Calculated properties

ZrWN2 [R-3m]
functional: PET-OMAD-S (machine-learned potential)
cell volume V (hexagonal axes, 12 atoms): 128.9 Å³

RuCaSrBaO₆ [#216]
functional: r2SCAN+D3(BJ)
remark: not the ground state
cell volume V: 560.4 Å³
number of formula units Z: 4

D019 Ir₃W
functional: HSE06
cell volume V (Z = 2): 113.9 Å³

LaCsS₂ [#166]
functional: PBEsol
cell volume V (hexagonal axes, 12 atoms): 378.1 Å³

SnBa₂Te₃ [#15]
functional: MACE-MPA-0 (machine-learned potential)
cell volume V: 992.1 Å³
number of formula units Z: 4

Cr [#229]
functional: PET-OMat-S (machine-learned potential)
cell volume V (2 atoms): 23.15 Å³
volume per atom: 11.57 Å³

HfSe₂ [#14]
functional: SevenNet-0 (machine-learned potential)
cell volume V (Z = 4): 280.2 Å³
volume per atom: 23.35 Å³

MoW₂Si₆ [#69]
functional: SevenNet-0 (machine-learned potential)
cell volume V (Z = 4): 492.5 Å³
volume per atom: 13.68 Å³